crystal  space group  functional  result
hexagonal CSTi<sub>2</sub>  No. 194  rVV10  unit cell volume 102.2 Å³; number of atoms in the cell 8
C40 niobium disilicide  -  DFT-HSE06  unit cell volume 129.8 Å³; number of formula units Z 3; volume per atom 14.43 Å³
rhombohedral Ag<sub>3</sub>SI (silver sulfide iodide)  No. 146  r2SCAN+rVV10  unit cell volume (hexagonal axes, Z = 3) 344.8 Å³; volume per atom 22.99 Å³
monoclinic BiTl<sub>5</sub>  No. 12  r2SCAN+rVV10  unit cell volume (12 atoms) 358.1 Å³